Computed values

Crystal	Space group	Case	Functional	Remark	Mean atomic volume [Å3/atom]
SnGe4Se3Te2	I4mm, tetragonal	-	MACE-MPA-0 (machine-learned potential)	-	26
ordered HgS0.75Se0.25	Pmn21, orthorhombic	-	r2SCAN	-	27
Rb2PdBrCl2I	Amm2, orthorhombic	-	PBEsol	-	35
Ba3Cu2O5	Immm	-	PBEsol	-	16
SrCaSn4Se6	C2/m, monoclinic	-	rMS-RPBEl	-	29
Au3Ag2In2	C2/m, monoclinic	-	PBEsol	-	19
TlRbLi2TeSe	Pm, monoclinic	2 + 2 superlattice	MACE-MPA-0 (machine-learned potential)	-	29
WMoSSe3	Pm, monoclinic	-1.6% uniaxial strain along [010]	GFN1-xTB (tight binding)	doubtful: it relaxed to a cell whose proportions differ from the given one's by over 8%	19